DFT results

crystal; symmetry; case; method; remark; result; experiment
Co3Ru; P63/mmc; -; r2SCAN with spin–orbit coupling; -; "Co orbital moment for magnetization along the c axis 0.095 Bohr magnetons; local orbital moment on Co for spin quantisation along the a axis 0.099 Bohr magnetons"; -
monoclinic C₁₆H₃₂N₂O₉; C2; -; r2SCAN+rVV10; -; "valence-band hole effective mass at an angle of 7° to the reciprocal axis c* 3.3 m_0; m* of holes at 7° from the a-axis 9.5 m_0; hole effective mass along [010] 21 m_0"; -
cubic Rb₃KCl₄; Pm3̄m; -; HSE06; -; calculated energy band gap 6.37 eV; -
tetragonal BaTiO₃; P4mm; -; r2SCANh; -; ΔHf -3.43 eV per atom; formation enthalpy -3.4405 eV/atom (298 K)
monoclinic Zr₂Fe₅SiB₂; Pm; -; r²SCAN; -; "zirconium 4d occupation number per atom 3.1; centre of gravity of the occupied Zr 4d states with respect to the Fermi energy -2.77 eV; iron 3d occupation number per atom 6.9; centre of gravity of the occupied Fe 3d states with respect to the Fermi energy -2.09 eV; silicon 3p occupation number per atom 3.0; centre of gravity of the occupied Si 3p states with respect to the Fermi energy -4.01 eV"; -
rhombohedral CaHfO₃; R3̄; -; LDA; doubtful: it includes the strain energy of another functional's geometry; ΔHf -3.79 eV per atom; CaHfO3 (Pnma): formation enthalpy -425.1 kcal/mol (298 K)
Hg2SO4; P2/c; +2.4% biaxial strain in the (001) plane, other dimensions held; r2SCAN+D3(BJ); -; "average distance from each atom to its closest neighbor 1.698 Å; shortest Hg–neighbor distance in the first coordination shell 2.242 Å; longest center-to-vertex distance in the Hg coordination polyhedron 2.242 Å"; -
LaGeS3; P21/c; holes; HSE06 with spin–orbit coupling; -; "thermoelectric power at 300 K and a carrier density of 1e+18 cm⁻³ 511 μV K⁻¹; thermoelectric power at 300 K and a carrier density of 1e+19 cm⁻³ 315 μV K⁻¹; thermoelectric power at 300 K and a carrier density of 1e+20 cm⁻³ 137 μV K⁻¹; thermoelectric power at 300 K and a carrier density of 1e+21 cm⁻³ 36 μV K⁻¹"; -
PbTiO3; R-3c; -; r²SCAN; -; calculated lowest direct energy gap with spin–orbit effects 1.85 eV; -
orthorhombic MgRhCuZn; Pmmm; -; PBEsol; -; "softest optical mode frequency at q = 0 (negative if unstable) 150.0 cm^-1; EPC constant λ 0.208; mean free path of electrons at 300 K 15.49 nm"; -
hexagonal SrPdAu₄; P6̄m2; -; HSE06; -; B0 102 GPa; -
monoclinic Cu₂Ga₂Te₃Se; C2; -; r2SCAN with spin–orbit coupling; The undoped crystal's own electrons and holes change the coefficient by 10 μV/K or more up to 10¹⁹ per cm³ at 900 K, and the second set's often at heavier doping and lower temperature too. Those values hang on the gap, and on giving electrons and holes the same relaxation time. r2SCAN usually makes a gap too narrow. HSE06 gives these bands a gap of 1.19 eV; "relaxation-time-normalized electrical conductivity of the undoped crystal along its most conductive axis at 300 K 1.2e-05 ×10¹⁸ per Ω m s; relaxation-time-normalized electrical conductivity of the undoped crystal along its most conductive axis at 600 K 0.010 ×10¹⁸ per Ω m s; relaxation-time-normalized electrical conductivity of the undoped crystal along its most conductive axis at 900 K 0.14 ×10¹⁸ per Ω m s; undoped electrical conductivity over relaxation time along the second principal axis at 300 K 1.1e-05 ×10¹⁸ per Ω m s; undoped electrical conductivity over relaxation time along the second principal axis at 600 K 0.0094 ×10¹⁸ per Ω m s; undoped electrical conductivity over relaxation time along the second principal axis at 900 K 0.13 ×10¹⁸ per Ω m s"; -